We ran r2SCAN+rVV10 on La4SnPTe2 (P2/m) and found that its PDOS(EF) of tellurium 5p orbitals per eV per atom of Te is 0.058.
When LiPtF6 (R-3) is calculated with r²SCAN, the PDOS(EF) of platinum 5d orbitals per eV per atom of Pt is 1.92 and the PDOS(EF) of fluorine 2p orbitals per eV per atom of F is 0.39.
When Sr2SnSi2 (Cmmm) is calculated with r²SCAN, the PDOS(EF) of strontium 4d orbitals per eV per atom of Sr is 0.25, the PDOS(EF) of tin 5s orbitals per eV per atom of Sn is 0.070, the PDOS(EF) of tin 5p orbitals per eV per atom of Sn is 0.34 and the PDOS(EF) of silicon 3p orbitals per eV per atom of Si is 0.23.
When SrLa2Si6 (P6/mmm) is calculated with r²SCAN, the PDOS(EF) of strontium 4d orbitals per eV per atom of Sr is 0.37, the PDOS(EF) of lanthanum 5d orbitals per eV per atom of La is 0.57, the PDOS(EF) of lanthanum 4f orbitals per eV per atom of La is 0.23 and the PDOS(EF) of silicon 3p orbitals per eV per atom of Si is 0.36.
When La2NiGe (P21/m) is calculated with r²SCAN, the PDOS(EF) of lanthanum 5d orbitals per eV per atom of La is 0.92, the PDOS(EF) of lanthanum 4f orbitals per eV per atom of La is 0.078, the PDOS(EF) of nickel 3d orbitals per eV per atom of Ni is 0.37, the PDOS(EF) of germanium 4s orbitals per eV per atom of Ge is 0.019 and the PDOS(EF) of germanium 4p orbitals per eV per atom of Ge is 0.32.
We ran r²SCAN on Zr2TaIn (P4/mmm) and found that its PDOS(EF) of zirconium 4d orbitals per eV per atom of Zr is 0.75, its PDOS(EF) of tantalum 5d orbitals per eV per atom of Ta is 1.34, its PDOS(EF) of indium 5s orbitals per eV per atom of In is 0.017 and its PDOS(EF) of indium 5p orbitals per eV per atom of In is 0.47.
When SrNi2P4 (I4/mmm) is calculated with r²SCAN, the PDOS(EF) of strontium 4d orbitals per eV per atom of Sr is 0.13, the PDOS(EF) of nickel 3d orbitals per eV per atom of Ni is 0.46 and the PDOS(EF) of phosphorus 3p orbitals per eV per atom of P is 0.21.
When Y8C3OSe3 (R-3m) is calculated with r²SCAN, the PDOS(EF) of yttrium 4d orbitals per eV per atom of Y is 0.55, the PDOS(EF) of carbon 2p orbitals per eV per atom of C is 0.073, the PDOS(EF) of oxygen 2p orbitals per eV per atom of O is 0.015 and the PDOS(EF) of selenium 4p orbitals per eV per atom of Se is 0.055.